First-principles data

When Sb4MnSe8 (space group R-3m) (+0.8% biaxial strain in the (0001) plane) is calculated with r²SCAN, the net moment is 0.31 μB/atom.